{"compound": "RuCu2Al7", "space_group": "P4/mnc", "system": "(101) surface", "method": "r2SCAN", "work function [eV]": 4.09}
{"compound": "Ni5InP", "space_group": "P4/mmm", "system": "(101) facet, outermost layer Ni, subsurface Ni and Ni", "method": "r2SCAN", "work function [eV]": 4.19}